formula; symmetry; method; result
HfZrN2O; No. 107; MS0; "volume of the conventional unit cell 173.7 Å³; number of formula units Z 2"
AgNi; No. 221; EAM (force field); volume of the conventional unit cell (2 atoms) 28.90 Å³
Mo12Co3Ir; No. 202; PET-OMat-S (machine-learned potential); "volume of the conventional unit cell (Z = 4) 943.0 Å³; volume per atom 14.73 Å³"
Ga3Al3As5Sb; No. 156; GFN1-xTB (tight binding); "volume of the conventional unit cell 282.5 Å³; number of atoms in the cell 12; volume per atom 23.54 Å³"
PdPt3Ni4Sn8; No. 107; vdW-DF2; "volume of the conventional unit cell 693.6 Å³; number of atoms in the cell 32"
Co2IrSi6; No. 164; DFT-PBEsol; "volume of the conventional unit cell 120.4 Å³; number of formula units Z 1; volume per atom 13.38 Å³"
Ti2Ta6V; C2/m; DFT (r2SCAN); "volume of the conventional unit cell 314.6 Å³; number of formula units Z 2"
Li2HfBr6; No. 162; PET-OMAD-S+D3(BJ) (machine-learned potential); "volume of the conventional unit cell 217.9 Å³; number of formula units Z 1"
Au5NiP; No. 123; DFT-PBEsol; volume of the conventional unit cell (7 atoms) 115.3 Å³
CaTbRuH6; No. 216; hybrid DFT (HSE06); "volume of the conventional unit cell (36 atoms) 362.2 Å³; volume per atom 10.06 Å³"
K2PbSb2; Ibam; HISS; "volume of the conventional unit cell 840.5 Å³; number of atoms in the cell 20; volume per atom 42.03 Å³"
HfCu3S4; P-43m; PET-OMat-S (machine-learned potential); volume of the conventional unit cell (Z = 1) 173.1 Å³
KAlO2; No. 46; r2SCAN+rVV10; "volume of the conventional unit cell 227.7 Å³; number of formula units Z 4; volume per atom 14.23 Å³"
FrK2AgAu2Bi2; No. 12; DFT (r2SCAN); volume of the conventional unit cell (16 atoms) 543.7 Å³
hexagonal BaBr2; -; PET-OMat-S+D3(BJ) (machine-learned potential); "volume of the conventional unit cell 304.6 Å³; number of formula units Z 3"
CsHf20HTe8; No. 25; r2SCAN+rVV10; volume of the conventional unit cell (Z = 1) 827.1 Å³
ZrNiCuIn; No. 216; DFT-PBEsol; "volume of the conventional unit cell (16 atoms) 248.1 Å³; volume per atom 15.50 Å³"
Ga3Al2Sb5; No. 160; DFT (r2SCAN); "volume of the conventional unit cell (hexagonal axes, 30 atoms) 872.8 Å³; volume per atom 29.09 Å³"
CdZrIrNi; No. 216; rSCAN; "volume of the conventional unit cell 260.3 Å³; number of formula units Z 4; volume per atom 16.27 Å³"
C6H8FeN8O2S2; No. 15; r2SCAN+rVV10; "volume of the conventional unit cell 1201 Å³; number of atoms in the cell 108"
KNaTa2O6; R3; DFT-PBE; "volume of the conventional unit cell (hexagonal axes) 436.7 Å³; number of atoms in the cell 30"
HT-LiCoO2; -; PET-MAD-S 1.6 (machine-learned potential); volume of the conventional unit cell (hexagonal axes, 12 atoms) 95.97 Å³
Cd2B2O5; No. 2; DFT (r2SCAN); "volume of the conventional unit cell 210.8 Å³; number of formula units Z 2"
In4Sb2S9; No. 11; HSE06+D3; "volume of the conventional unit cell 673.5 Å³; number of atoms in the cell 30; volume per atom 22.45 Å³"
Li2Cu4TiWTe8; No. 119; hybrid DFT (HSE06); volume of the conventional unit cell (Z = 2) 944.0 Å³
MgTiH3; Cmcm; PET-OMAD-S (machine-learned potential); "volume of the conventional unit cell 176.2 Å³; number of formula units Z 4"
TiSiO4; No. 3; rigid-ion Morse (force field); volume of the conventional unit cell (18 atoms) 279.6 Å³
RbRu2P2; No. 139; r2SCAN+rVV10; volume of the conventional unit cell (10 atoms) 209.5 Å³
CaNiScO4; No. 14; r2SCAN+U; volume of the conventional unit cell (Z = 4) 322.3 Å³
YScGa; P4/nmm; DFT (LDA); "volume of the conventional unit cell 133.6 Å³; number of formula units Z 2"
TiW; Cmmm; PET-MAD-S 1.6 (machine-learned potential); "volume of the conventional unit cell (4 atoms) 64.46 Å³; volume per atom 16.11 Å³"
C8H18N4O5; No. 5; r2SCAN+rVV10; "volume of the conventional unit cell 554.4 Å³; number of formula units Z 2"